DFT results

SnGeTe2 in P4/mmm | LDA | conventional cell volume: 111.5 Å³ | number of formula units Z: 1
cubic BZO | HSE06+D3 | conventional cell volume: 71.95 Å³ | number of formula units Z: 1 | volume per atom: 14.39 Å³
Cd₂Ge₃O₈ in C2/m | PBEsol | conventional cell volume (Z = 2): 298.0 Å³
TaScS₄ in P2/m | rVV10 | conventional cell volume: 128.9 Å³ | number of formula units Z: 1
Ba2SSe in P4/mmm | PBEsol | conventional cell volume: 133.8 Å³ | number of formula units Z: 1
Sn₃Ge₂Si₃ in P3m1 | r2SCAN | conventional cell volume (8 atoms): 207.8 Å³ | volume per atom: 25.97 Å³
Ga₈As₇N in F4̄3m | r2SCAN | conventional cell volume (64 atoms): 1352 Å³
MoSnTe₄ in P3̄m1 | rev-vdW-DF2 | conventional cell volume (Z = 1): 169.6 Å³